zinc-blende InP (space group F-43m), P vacancy
functional: r2SCAN+rVV10 with HSE06 band edges
remark: further charges may be stable
ZPL (h⁺ capture at q = -1): 0.87 eV
relaxation energy for hole capture in charge state -1: 0.39 eV
average phonon energy ⟨ħω⟩ for hole trapping at a defect of charge -1: 14 meV
lower limit on the Huang–Rhys factor for hole capture by a center of charge -1: 28.5
classical barrier ΔE_b for non-radiative hole capture in the -1 charge state: 0.15 eV
emission maximum assuming radiative hole capture by a center of charge -1: 0.48 eV

cubic Co₂FeAl (111)/tetragonal hafnium oxide (101)
functional: r2SCAN+rVV10
remark: this method failed a lab check: work of separation
W_sep: 1.66 J m⁻²

tetragonal SnRh₅Sc₂B₂ (space group P4/mbm)
functional: DFT-r2SCAN
spectral reflectance R(λ) at 450 nm: 43 %
spectral reflectance R(λ) at 550 nm: 51 %
spectral reflectance R(λ) at 633 nm: 49 %
spectral reflectance R(λ) at 650 nm: 49 %

monoclinic Al₃Y₂Si₂ (space group C2/m)
functional: DFT-r2SCAN
unscreened plasma energy ħω_pl: 4.3 eV
rms electron speed at E_F: 0.71 ×10⁶ m/s
total density of states at E_F (spin up + spin down): 0.27 per eV per atom
λ_ep: 0.27
electron-phonon coupling parameter for transport: 0.26
phonon energy at which the cumulative transport electron-phonon coupling reaches half its total: 24 meV

Cd4SiS6 (space group Cc)
functional: DFT-r2SCAN
energy above the convex hull: 0.0 meV per atom
cohesive energy (E_coh): 3.24 eV per atom
mass per unit volume: 4.32 g/cm³
experimental value: density = 4.446 g/cm³ (monoclinic, calculated from lattice parameters)

Zn5In2Te8 (space group I-4m2)
functional: r2SCAN+rVV10
energy above the convex hull: 10 meV per atom
cohesive energy (E_coh): 2.74 eV per atom
mass per unit volume: 5.70 g/cm³
formation energy with SOC: -0.487 eV per atom

tetragonal SnCu₄La₂Ge₃ (space group P4̄m2)
functional: DFT-r2SCAN
La 5d PDOS at E_F (states/eV/La atom): 0.48
La 4f PDOS at E_F (states/eV/La atom): 0.093
Cu 3d PDOS at E_F (states/eV/Cu atom): 0.14
Sn 5s PDOS at E_F (states/eV/Sn atom): 0.070
Sn 5p PDOS at E_F (states/eV/Sn atom): 0.33
Ge 4s PDOS at E_F (states/eV/Ge atom): 0.039

tetragonal Au₂Ca₄N (space group I4/mmm)
functional: DFT-r2SCAN
real part ε_1 of the complex permittivity for 633 nm light: -0.38
dielectric loss factor ε″ at 633 nm wavelength: 5.5

tetragonal Ni₃Mn₂CoW₆ (space group P4mm), on the lattice of Fe6CoMn2Ni3
functional: DFT-PBEsol
589 nm reflectivity: 65.16 %
index of refraction at 589 nm: 3.711
absorption index k at 589 nm: 4.518
index of refraction at 193 nm: 1.898
absorption index k at 193 nm: 3.341

Sc6PdSn2 (space group P-62m)
functional: DFT-r2SCAN
on-site magnetic moment m_Pd: 0.08 μ_B
on-site magnetic moment m_Sn: -0.05 μ_B

rhombohedral Zn₂Mg₂BaGe₂ (space group R3̄m)
functional: DFT-r2SCAN
barium electric field gradient (V_zz): -2.62 ×10²¹ V/m²
Ba-site field-gradient asymmetry parameter: 0.00
magnitude of the Ba quadrupole coupling constant: 15.0 MHz
position of the highest-frequency peak in the barium NQR spectrum: 7.48 MHz
magnesium electric field gradient (V_zz): 0.11 ×10²¹ V/m²
Mg-site field-gradient asymmetry parameter: 0.00

monoclinic ZnMg₃Ba (space group P2₁/m)
functional: DFT-r2SCAN
Ba 5p electron count per atom (filled states): 6.0
centre of gravity of the occupied Ba 5p states with respect to the Fermi energy: -13.91 eV
Zn 3d electron count per atom (filled states): 10
centre of gravity of the occupied Zn 3d states with respect to the Fermi energy: -7.44 eV